Calculated properties

Al5 Zr3 (Cmcm, #63) | r2SCAN | energy above hull (E_hull) 31 meV/atom | cohesive energy 4.94 eV/atom | Fermi-level density of states 0.33 per eV per atom | unrenormalised electronic heat capacity coefficient 6.24 mJ/(mol K²) | D_calc 4.63 g cm⁻³